r2SCAN shifted to the HSE06 gap gives Ag2Al2GeS6 (C2/m) a calculated onset above band gap of 0.36 eV, an onset of direct absorption at 10 per μm of 3.10 eV, a direct absorption at 589 nm of 0.00 per μm and an efficiency of an ideal solar cell 0.5 μm thick by direct absorption of 10.9 %.
r2SCAN+rVV10 shifted to the HSE06 gap predicts that KScGeSe3 (P21/m) has a calculated onset above band gap of 0.14 eV, an onset of direct absorption at 10 per μm of 2.19 eV, a direct absorption at 589 nm of 6.1 per μm and an efficiency of an ideal solar cell 0.5 μm thick by direct absorption of 26.5 %.